Formula; Space group; Method; Result
Nb3Pd2Cu; P4/mmm; r²SCAN; "partial DOS of Nb 4d states at EF per eV and Nb atom 0.92; partial DOS of Pd 4d states at EF per eV and Pd atom 0.22; partial DOS of Cu 3d states at EF per eV and Cu atom 0.17"
MgRhBi; F-43m; r²SCAN; "partial DOS of Rh 4d states at EF per eV and Rh atom 0.76; partial DOS of Bi 6s states at EF per eV and Bi atom 0.065; partial DOS of Bi 6p states at EF per eV and Bi atom 0.68"
Sc2Ru5B2Sb; P4/mbm, no. 127; r²SCAN; "partial DOS of Sc 3d states at EF per eV and Sc atom 0.26; partial DOS of Ru 4d states at EF per eV and Ru atom 0.80; partial DOS of B 2p states at EF per eV and B atom 0.11; partial DOS of Sb 5s states at EF per eV and Sb atom 0.009; partial DOS of Sb 5p states at EF per eV and Sb atom 0.12"
ScGeSi; Cmcm, no. 63; r²SCAN; "partial DOS of Sc 3d states at EF per eV and Sc atom 0.48; partial DOS of Ge 4s states at EF per eV and Ge atom 0.028; partial DOS of Ge 4p states at EF per eV and Ge atom 0.29; partial DOS of Si 3p states at EF per eV and Si atom 0.17"
Ti6TaRh5; Immm, no. 71; r²SCAN; "partial DOS of Ti 3d states at EF per eV and Ti atom 0.72; partial DOS of Ta 5d states at EF per eV and Ta atom 0.33; partial DOS of Rh 4d states at EF per eV and Rh atom 0.50"